{"compound": "lithium thallium barium chloride (LiTlBaCl4)", "space_group": "P2_1/m, no. 11", "method": "r2SCAN+rVV10", "normalized first moment of the occupied Cl 3p projected density of states about the VBM [eV]": -1.34}
{"compound": "In1 Sb1 Se1", "space_group": "Pm, no. 6", "method": "r2SCAN+rVV10", "normalized first moment of the occupied Sb 5p projected density of states about the VBM [eV]": -2.13, "n(Se 4p) per atom summed over filled states": 4.5, "normalized first moment of the occupied Se 4p projected density of states about the VBM [eV]": -2.86}
{"compound": "SrLuCuSe2S", "space_group": "Cmcm", "method": "DFT-r2SCAN", "normalized first moment of the occupied Se 4p projected density of states about the VBM [eV]": -2.71, "n(S 3p) per atom summed over filled states": 5.0, "normalized first moment of the occupied S 3p projected density of states about the VBM [eV]": -3.65}
{"compound": "yttrium manganese telluride (Y2MnTe4)", "space_group": "Fd-3m, no. 227", "method": "r2SCAN+rVV10", "normalized first moment of the occupied Te 5p projected density of states about the VBM [eV]": -2.00}
{"compound": "Cs2 S1 Se2 Sn2", "space_group": "C2/m, no. 12", "method": "r2SCAN+rVV10", "normalized first moment of the occupied Se 4p projected density of states about the VBM [eV]": -2.80, "n(S 3p) per atom summed over filled states": 4.9, "normalized first moment of the occupied S 3p projected density of states about the VBM [eV]": -2.79}
{"compound": "Ba4PbS5", "space_group": "I4", "method": "r2SCAN+rVV10", "normalized first moment of the occupied S 3p projected density of states about the VBM [eV]": -1.07}
{"compound": "Na4ScPa3Te8", "space_group": "R-3m", "method": "r2SCAN+rVV10", "normalized first moment of the occupied Te 5s projected density of states about the VBM [eV]": -11.62, "n(Te 5p) per atom summed over filled states": 4.6, "normalized first moment of the occupied Te 5p projected density of states about the VBM [eV]": -3.25}
{"compound": "rubidium plutonium iodide (Rb6PuI8)", "space_group": "R-3, no. 148", "method": "r2SCAN+U", "normalized first moment of the occupied I 5p projected density of states about the VBM [eV]": -3.88}
{"compound": "Cs2Ce2Se5", "space_group": "Cmce", "method": "r2SCAN+rVV10", "normalized first moment of the occupied Se 4p projected density of states about the VBM [eV]": -1.84}
{"compound": "elpasolite Cs2LiEuCl6", "method": "r2SCAN+rVV10", "normalized first moment of the occupied Cl 3p projected density of states about the VBM [eV]": -1.21}
{"compound": "thallium yttrium plutonium telluride (Tl3YPu2Te6)", "space_group": "C2/m, no. 12", "method": "r2SCAN+rVV10", "normalized first moment of the occupied Pu 5f projected density of states about the VBM [eV]": -0.84, "n(Te 5s) per atom summed over filled states": 1.6, "normalized first moment of the occupied Te 5s projected density of states about the VBM [eV]": -10.65, "n(Te 5p) per atom summed over filled states": 4.4, "normalized first moment of the occupied Te 5p projected density of states about the VBM [eV]": -2.15}
{"compound": "CsTlHgBr4", "space_group": "P21/m", "method": "r2SCAN+rVV10", "normalized first moment of the occupied Hg 5d projected density of states about the VBM [eV]": -5.75, "n(Br 4p) per atom summed over filled states": 5.5, "normalized first moment of the occupied Br 4p projected density of states about the VBM [eV]": -1.28}